Computed values

compound & symmetry & functional & result \\
\hline
tetragonal Ti2Ir2In & P4/mbm, tetragonal & r2SCAN & unit cell volume (10 atoms) 165.8 Å³ \\
tetragonal TlAuSe & P4/nmm, tetragonal & rev-vdW-DF2 & volume of the conventional unit cell 147.6 Å³; number of formula units Z 2 \\
NiCr2O4 & Fd-3m & vdW-DF2 & unit cell volume (56 atoms) 614.3 Å³ \\
orthorhombic ordered Zr0.75Hf0.25N & Pmm2, orthorhombic & AM05 & conventional cell volume (8 atoms) 93.15 Å³; volume per atom 11.64 Å³ \\
monoclinic WMoO6 & Pm, monoclinic & r2SCAN+rVV10 & volume of the conventional unit cell 98.24 Å³; number of formula units Z 1 \\
monoclinic Rb2LiUTe4 & P2/m, monoclinic & r2SCAN+rVV10 & volume of the conventional unit cell 288.2 Å³; number of atoms in the cell 8 \\
alpha-Ga2O3 & R-3c & LDA & unit cell volume (hexagonal axes, 30 atoms) 287.6 Å³ \\
ScNb5Sn2 & P-4m2 & PBEsol & unit cell volume 149.4 Å³; number of formula units Z 1; volume per atom 18.67 Å³ \\
rhombohedral CoPdNi2 & R3m, rhombohedral & PBEsol & unit cell volume (hexagonal axes) 139.7 Å³; number of atoms in the cell 12 \\
monoclinic BeNa2I3Br & Cm, monoclinic & SevenNet-l3i5 (machine-learned potential) & unit cell volume (14 atoms) 526.9 Å³ \\
hexagonal B3N2As & P-6m2, hexagonal & rev-vdW-DF2 & volume of the unit cell 134.2 Å³; number of formula units Z 2 \\
orthorhombic AlMo5 & Cmmm, orthorhombic & HSE06 & volume of the conventional unit cell 183.4 Å³; number of atoms in the cell 12; volume per atom 15.28 Å³ \\